Simulation summary

D022-Mn3Ga (space group I4/mmm) | DFT-PBEsol (remark: not the ground state) | unit cell volume (Z = 2) 92.70 Å³
Ba2Pd2LiAgZn2 (space group No. 6) | DFT-r2SCAN | cell volume V (8 atoms) 197.4 Å³
tantalum phosphide (space group No. 109) | PET-OMAD-S+D3(BJ) (machine-learned potential) | unit cell volume (Z = 4) 119.8 Å³
Cu3AsSe3S (space group No. 160) | revPBE | volume of the unit cell (hexagonal axes, 24 atoms) 532.0 Å³
LiCoPO4 (space group R-3) | DFT-PBE (remark: not the ground state) | volume of the unit cell (hexagonal axes) 481.6 Å³ | number of atoms in the cell 42
Co4IrPtNi2Si8 (space group No. 8) | DFT-PBEsol | volume of the conventional unit cell (32 atoms) 394.3 Å³
La3NS3 (space group No. 62) | DFT-r2SCAN | unit cell volume 680.7 Å³ | number of formula units Z 4
La8Co2C (space group No. 12) | DFT-r2SCAN | conventional cell volume 662.2 Å³ | number of formula units Z 2
Naples yellow (space group No. 46) | DFT-r2SCAN | unit-cell volume (Z = 4) 620.8 Å³
aluminum orthoborate (space group No. 15) | r²SCAN0 | unit cell volume 898.8 Å³ | number of formula units Z 24 | volume per atom 7.490 Å³
Hf2Nb2Ga (space group I4/mmm) | DFT-r2SCAN | unit cell volume 188.6 Å³ | number of atoms in the cell 10
Mo2Al (space group No. 63) | DFT-r2SCAN | cell volume (Z = 4) 184.6 Å³
copper monosulfide (space group No. 160) | MACE-MPA-0 (machine-learned potential) | unit cell volume (hexagonal axes) 542.8 Å³ | number of atoms in the cell 30
ScSBr (space group No. 12) | MACE-MPA-0+D3(BJ) (machine-learned potential) | unit cell volume 335.8 Å³ | number of formula units Z 4
orthorhombic lithium gallium sulfide | r²SCAN+D4 | conventional cell volume 316.2 Å³ | number of formula units Z 4
Zr9VO20 (space group No. 1) | r²SCAN+U | unit cell volume 348.0 Å³ | number of formula units Z 1
Ti2Si3C5 (space group P3m1) | DFT-PBE | unit-cell volume 116.0 Å³ | number of formula units Z 1
Bi2Ta3Te5 (space group No. 217) | r²SCAN+rVV10 | cell volume V (40 atoms) 981.6 Å³
Pb2SSe (space group No. 129) | DFT-PBEsol | unit-cell volume 216.9 Å³ | number of formula units Z 2
InGaAl3P5 (space group Imm2) | DFT-HSE06 | conventional cell volume 428.9 Å³ | number of formula units Z 2
WSSe (space group No. 164) | GFN1-xTB (tight binding) | cell volume V (Z = 2) 107.7 Å³
RbMg4P3 (space group No. 123) | DFT-r2SCAN | unit cell volume (Z = 1) 194.4 Å³
HfZr4N5 (space group R-3m) | DFT-PBE | volume of the conventional unit cell (hexagonal axes) 361.4 Å³ | number of atoms in the cell 30 | volume per atom 12.05 Å³
Zr4Co3NiSi4 (space group Pm) | DFT-r2SCAN | conventional cell volume (Z = 1) 176.2 Å³ | volume per atom 14.68 Å³